Computed values

crystal, space group, system, theory, result
Zn2BeTe3, Cmc21, temperature: 300, r2SCAN meta-GGA, lattice thermal conductivity in its best direction at 300 K by the Boltzmann equation in r2SCAN 14.16 W/(m K); mean lattice thermal conductivity with one isotope of each element at 300 K by the Boltzmann equation in r2SCAN 14.29 W/(m K); share of the heat-carrying phonons' scattering that is by four-phonon collisions at 300 K by the Boltzmann equation in r2SCAN 10.9 %; free path beyond which half of the heat is carried at 300 K by the Boltzmann equation in r2SCAN 446.0 nm; lattice thermal conductivity along a at 300 K by the Boltzmann equation in r2SCAN 13.63 W/(m K); lattice thermal conductivity along b at 300 K by the Boltzmann equation in r2SCAN 13.45 W/(m K)
LaAlTeO6, P312, temperature: 300, r2SCAN meta-GGA, lattice thermal conductivity in its best direction at 300 K by the Boltzmann equation in r2SCAN 8.83 W/(m K); mean lattice thermal conductivity with one isotope of each element at 300 K by the Boltzmann equation in r2SCAN 8.35 W/(m K); share of the heat-carrying phonons' scattering that is by four-phonon collisions at 300 K by the Boltzmann equation in r2SCAN 3.7 %; free path beyond which half of the heat is carried at 300 K by the Boltzmann equation in r2SCAN 29.8 nm; lattice thermal conductivity along a at 300 K by the Boltzmann equation in r2SCAN 8.83 W/(m K); lattice thermal conductivity along b at 300 K by the Boltzmann equation in r2SCAN 8.83 W/(m K)
Zn2TeS, I-42d, temperature: 300, r2SCAN meta-GGA, lattice thermal conductivity in its best direction at 300 K by the Boltzmann equation in r2SCAN 14.56 W/(m K); mean lattice thermal conductivity with one isotope of each element at 300 K by the Boltzmann equation in r2SCAN 15.34 W/(m K); share of the heat-carrying phonons' scattering that is by four-phonon collisions at 300 K by the Boltzmann equation in r2SCAN 18.6 %; free path beyond which half of the heat is carried at 300 K by the Boltzmann equation in r2SCAN 222.8 nm; lattice thermal conductivity along a at 300 K by the Boltzmann equation in r2SCAN 14.28 W/(m K); lattice thermal conductivity along b at 300 K by the Boltzmann equation in r2SCAN 14.28 W/(m K)
ZnMoN2, P6_3mc, "temperature: 300, grain: 20", r2SCAN meta-GGA, lattice thermal conductivity in its best direction at 300 K by the Boltzmann equation in r2SCAN 22.01 W/(m K); mean lattice thermal conductivity with one isotope of each element at 300 K by the Boltzmann equation in r2SCAN 20.27 W/(m K); share of the heat-carrying phonons' scattering that is by four-phonon collisions at 300 K by the Boltzmann equation in r2SCAN 6.0 %; free path beyond which half of the heat is carried at 300 K by the Boltzmann equation in r2SCAN 26.3 nm; lattice thermal conductivity along a at 300 K by the Boltzmann equation in r2SCAN 22.01 W/(m K); lattice thermal conductivity along b at 300 K by the Boltzmann equation in r2SCAN 22.01 W/(m K)
Zn3Te2Se, Imm2, temperature: 300, r²SCAN+rVV10, lattice thermal conductivity in its best direction at 300 K by the Boltzmann equation in r2SCAN 12.20 W/(m K); mean lattice thermal conductivity with one isotope of each element at 300 K by the Boltzmann equation in r2SCAN 12.30 W/(m K); share of the heat-carrying phonons' scattering that is by four-phonon collisions at 300 K by the Boltzmann equation in r2SCAN 15.3 %; free path beyond which half of the heat is carried at 300 K by the Boltzmann equation in r2SCAN 149.9 nm; lattice thermal conductivity along a at 300 K by the Boltzmann equation in r2SCAN 12.20 W/(m K); lattice thermal conductivity along b at 300 K by the Boltzmann equation in r2SCAN 11.44 W/(m K)
Sc2WO6, P4_2/mnm, -, r2SCAN meta-GGA, lattice thermal conductivity in its best direction at 300 K by the Boltzmann equation in r2SCAN 10.46 W/(m K)
indium arsenate, P2_1/c, -, r2SCAN meta-GGA, lattice thermal conductivity in its best direction at 300 K by the Boltzmann equation in r2SCAN 11.64 W/(m K)
Ge2Te3, C2/c, "temperature: 300, grain: 20", r²SCAN+rVV10, lattice thermal conductivity in its best direction at 300 K by the Boltzmann equation in r2SCAN 0.69 W/(m K); mean lattice thermal conductivity with one isotope of each element at 300 K by the Boltzmann equation in r2SCAN 0.60 W/(m K); share of the heat-carrying phonons' scattering that is by four-phonon collisions at 300 K by the Boltzmann equation in r2SCAN 16.1 %; free path beyond which half of the heat is carried at 300 K by the Boltzmann equation in r2SCAN 5.4 nm; lattice thermal conductivity along a at 300 K by the Boltzmann equation in r2SCAN 0.68 W/(m K); lattice thermal conductivity along b at 300 K by the Boltzmann equation in r2SCAN 0.69 W/(m K)
BeSnP2, I-42d, "temperature: 300, grain: 20", r2SCAN meta-GGA, lattice thermal conductivity in its best direction at 300 K by the Boltzmann equation in r2SCAN 36.95 W/(m K); mean lattice thermal conductivity with one isotope of each element at 300 K by the Boltzmann equation in r2SCAN 42.16 W/(m K); share of the heat-carrying phonons' scattering that is by four-phonon collisions at 300 K by the Boltzmann equation in r2SCAN 6.6 %; free path beyond which half of the heat is carried at 300 K by the Boltzmann equation in r2SCAN 432.5 nm; lattice thermal conductivity along a at 300 K by the Boltzmann equation in r2SCAN 36.95 W/(m K); lattice thermal conductivity along b at 300 K by the Boltzmann equation in r2SCAN 36.95 W/(m K)
BeCP2, I-42d, temperature: 300, r2SCAN meta-GGA, lattice thermal conductivity in its best direction at 300 K by the Boltzmann equation in r2SCAN 145.71 W/(m K); mean lattice thermal conductivity with one isotope of each element at 300 K by the Boltzmann equation in r2SCAN 143.20 W/(m K); share of the heat-carrying phonons' scattering that is by four-phonon collisions at 300 K by the Boltzmann equation in r2SCAN 2.6 %; free path beyond which half of the heat is carried at 300 K by the Boltzmann equation in r2SCAN 346.4 nm; lattice thermal conductivity along a at 300 K by the Boltzmann equation in r2SCAN 141.70 W/(m K); lattice thermal conductivity along b at 300 K by the Boltzmann equation in r2SCAN 141.70 W/(m K)
Ge3P4, I-42m, temperature: 300, r2SCAN meta-GGA, lattice thermal conductivity in its best direction at 300 K by the Boltzmann equation in r2SCAN 21.99 W/(m K); mean lattice thermal conductivity with one isotope of each element at 300 K by the Boltzmann equation in r2SCAN 23.71 W/(m K); share of the heat-carrying phonons' scattering that is by four-phonon collisions at 300 K by the Boltzmann equation in r2SCAN 5.0 %; free path beyond which half of the heat is carried at 300 K by the Boltzmann equation in r2SCAN 110.1 nm; lattice thermal conductivity along a at 300 K by the Boltzmann equation in r2SCAN 20.81 W/(m K); lattice thermal conductivity along b at 300 K by the Boltzmann equation in r2SCAN 20.81 W/(m K)
BeScAlTiO6, P2_1/c, -, r2SCAN meta-GGA, lattice thermal conductivity in its best direction at 300 K by the Boltzmann equation in r2SCAN 8.64 W/(m K)
Cu2ZnSiTeSe3, P1, temperature: 300, r²SCAN+rVV10, lattice thermal conductivity in its best direction at 300 K by the Boltzmann equation in r2SCAN 5.24 W/(m K); mean lattice thermal conductivity with one isotope of each element at 300 K by the Boltzmann equation in r2SCAN 5.15 W/(m K); share of the heat-carrying phonons' scattering that is by four-phonon collisions at 300 K by the Boltzmann equation in r2SCAN 12.6 %; free path beyond which half of the heat is carried at 300 K by the Boltzmann equation in r2SCAN 128.0 nm; lattice thermal conductivity along a at 300 K by the Boltzmann equation in r2SCAN 5.09 W/(m K); lattice thermal conductivity along b at 300 K by the Boltzmann equation in r2SCAN 5.09 W/(m K)